Simulation summary

With r²SCAN+rVV10, we obtain for Cu18 O15 Zn2 (I4̄) a unit cell volume (Z = 4) of 1656 Å³.